First-principles data

monoclinic Au8CuGa2 (No. 12); r2SCAN meta-GGA; volume of the conventional unit cell (Z = 2): 396.2 Å³
tetragonal Ag2Si2Y (No. 139); BLYP; volume of the conventional unit cell: 199.6 Å³; number of atoms in the cell: 10
orthorhombic GeRu2 (No. 71); r2SCAN+SOC; volume of the conventional unit cell: 86.23 Å³; number of atoms in the cell: 6
epsilon-iron monosilicide; TPSS; volume of the conventional unit cell: 85.71 Å³; number of formula units Z: 4